| formula | symmetry | functional | E_hull [meV/atom] | E_coh [eV per atom] | total density of states (TDOS) at EF [per eV per atom] | bare Sommerfeld coefficient [mJ/(mol K²)] | crystallographic density Dx [g/cm3] |
|---|---|---|---|---|---|---|---|
| V₂Pd₉Zn | P4/mmm | r2SCAN | 2 | 4.29 | 0.79 | 22.4 | 10.72 |